compound, space group, system, method, remark, result
TiIrBi, F-43m, -, DFT-PBEsol, -, lowest q = 0 optical phonon frequency ν_opt (minus sign if imaginary) 165.3 1/cm; Δn (ne − no) 0.000
V2Pd8Al, C2/m, -, DFT (r2SCAN), -, EFG tensor eigenvalue Vzz for V 1.60 ×10²¹ V/m²; EFG asymmetry parameter η at the V site 0.61; magnitude of CQ(V) 2.01 MHz; highest ν_NQR(V) 0.414 MHz; EFG tensor eigenvalue Vzz for Al -1.03 ×10²¹ V/m²; EFG asymmetry parameter η at the Al site 0.22
C14 MoBe2 (10-10) surface, -, 2 Be termination above Mo2Be, DFT (r2SCAN), -, work function 4.6 eV
Rb2Cd2PoO6, C2/m, -, DFT (r2SCAN), -, number of 2p electrons per oxygen atom in filled states 5.1; DOS-weighted average of E − E_VBM over occupied O 2p states -1.83 eV
Ir2Co4PtGeSi4, I4mm, -, MS1, doubtful: it includes the strain energy of another functional's geometry, formation energy -0.3 eV atom⁻¹
Cu2F3, P-1, -, r²SCAN with spin–orbit coupling, -, total spin magnetisation (μ₀M_spin) 0.19 T
ScHfBi, I4/mmm, -, DFT (r2SCAN), -, mean atoms-in-molecules (AIM) basin volume for Sc 13.5 Å^3; mean atoms-in-molecules (AIM) basin volume for Hf 20.8 Å^3; mean atoms-in-molecules (AIM) basin volume for Bi 37.3 Å^3
SrS3, Aea2, "sulfur-site arsenic, Wyckoff 4a (0, 0, 0.46), at the chemical potential limit that most favors the defect", r²SCAN+rVV10 with HSE06 band edges, further charges may be stable, charge-state 0 formation energy (EF at the VB maximum) 0.72 eV; charge-state -1 formation energy (EF at the VB maximum) 1.63 eV
SrLa2O4, Fd-3m, -, hybrid DFT (HSE06), -, calculated minimum direct band gap 5.16 eV; bandgap calculated with spin–orbit coupling (SOC) 5.13 eV; density 5.23 g/cc; signed distance to the hull of all other phases (positive above) 61 meV/atom
KSrCrF6, P-31c, -, r²SCAN+U, -, electron effective mass in the ab plane 28 m₀; electron effective mass along c 22 m₀
HfAgZn, P4/nmm, -, DFT (r2SCAN), -, unscreened free-electron (Drude) plasma energy 4.57 eV; lowest unscreened intraband plasma energy over electric-field directions 4.47 eV; energy of the lowest-lying plasmon 13.18 eV; plasmonic figure of merit −ε′/ε″ at 633 nm 0.04; absorptance averaged over the solar spectrum in the opaque limit 38 %; daylight transmission at 10 nm thickness 18 %
CaAg2CuF6, P21/c, -, r²SCAN+U, -, energy separation between the spin-up and spin-down valence band maxima 0.01 eV; energy of the other spin channel's band edge above the conduction band minimum 0.24 eV
GdCuW2O8, P-1, -, r²SCAN+U, -, modulus of elasticity in shear 45 GPa; Young's modulus E 120 GPa
Ta13Sn3, Amm2, -, DFT (r2SCAN), -, free-carrier plasma frequency 3.09 eV; Fermi velocity vF (rms) 3.12 ×10⁵ m/s; ρ0 × λ 17.7 ×10⁻¹⁶ Ω m²; lowest plasma frequency ωp 2.91 eV; largest intraband plasma frequency 3.25 eV; ρλ along the most favorable axis 16.6 ×10⁻¹⁶ Ω m²
Cs2NaAl3F12, R-3m, -, diffusion Monte Carlo on cohesion (with LDA's fixed nodes), -, DMC cohesive energy 5.04 eV atom⁻¹
Rb5TlCl6, C2/m, -, r²SCAN+rVV10, -, distance to the convex hull 10 meV/atom; cohesive energy Ec 3.29 eV atom⁻¹; density 3.38 g/cc; ΔEf with SOC -2.079 eV atom⁻¹